DFT results

| crystal | symmetry | method | lowest zone-center optical phonon frequency (negative if imaginary) [1/cm] |
|---|---|---|---|
| Cd2Be2STe3 | Pmm2, orthorhombic | HISS | 33.08 |
| Sn2Au2MgSr | P-3m1, trigonal | DFT (r2SCAN) | 36.08 |